Compound  Space group  System  Functional  Remark  Result
Ni3Ga2As  P-6m2  (0001) surface, no spin  r2SCAN meta-GGA  -  E_vac − EF 4.80 eV
ordered Ge0.5Si0.5C  #40  (100) surface plane, thickness t = 10.6 Å  HSE06 hybrid DFT  doubtful: it includes the strain energy of another functional's geometry  surface energy σ -0.28 J/m2
BaPdAl3  #63  -  r2SCAN meta-GGA  -  electric field gradient (EFG) Vzz at barium nuclei 3.02 ×10²¹ V/m²; Ba quadrupolar asymmetry parameter ηQ 0.08; magnitude of CQ(Ba) 17.2 MHz; highest pure quadrupole resonance frequency of barium 8.63 MHz; electric field gradient (EFG) Vzz at palladium nuclei 5.03 ×10²¹ V/m²; Pd quadrupolar asymmetry parameter ηQ 0.21
CoGaAlO4  #76  -  r²SCAN+U and HSE06  -  elastic constant C16 -0.4 GPa